According to r2SCAN, Yb2P [R-3m] (remark: the magnetic order is undecided) has a magnetic moment of 0.3 μB/atom.
According to r2SCAN+rVV10, Y3RuI3 [P21/m] has a magnetic moment of 0.0 μB/atom.
At the r2SCAN level, NaBeSbF₆ [P2₁, No. 4] shows a magnetic moment of 0.0 μB/atom.
According to r2SCAN, Heusler ScCu2Ga [Fm-3m] has a magnetic moment of 0.0 μB/atom.
At the r2SCAN level, TlSnI₃ (thallium tin iodide) [Imma, No. 74] shows a magnetic moment of 0.0 μB/atom.
According to r2SCAN+rVV10, BaCrH₃ (barium chromium hydride) [Pm3̄m, No. 221] has a magnetic moment of 0.9 μB/atom.
At the r2SCAN level, RbXeF3 [P63/mmc] shows a magnetic moment of 0.0 μB/atom.
According to r2SCAN+rVV10, CsHf₂Se₃F₃ [P3̄, No. 147] has a magnetic moment of 0.0 μB/atom.